First-principles data

According to PBE, NdMg7 in Pmmn has a volume of the unit cell of 393.3 Å³ and a number of formula units Z of 2.

At the r2SCAN+rVV10 level, AgB2PO6 in C2/c shows a volume of the unit cell (40 atoms) of 444.8 Å³.

According to r2SCAN, FePtCo2Pd8 in Pm has a volume of the unit cell (12 atoms) of 171.3 Å³.

According to r2SCAN, anatase TiO2 in I41/amd has a volume of the unit cell (12 atoms) of 137.5 Å³.

At the WC level, V4In2CO in P-3m1 shows a volume of the unit cell of 106.2 Å³, a number of formula units Z of 1 and a volume per atom of 13.28 Å³.

At the MACE-MPA-0 (machine-learned potential) level, PtNi2CuAl4 in P4mm shows a volume of the unit cell of 103.0 Å³ and a number of formula units Z of 1.

According to PET-MAD-S 1.6 (machine-learned potential), niobium diarsenide (NbAs2) in Pa-3 has a volume of the unit cell (12 atoms) of 257.8 Å³.

According to PET-OMat-S (machine-learned potential), magnesium molybdate (MgMoO4) in P2_1/c (remark: doubtful) has a volume of the unit cell of 656.4 Å³, a number of atoms in the cell of 24 and a volume per atom of 27.35 Å³.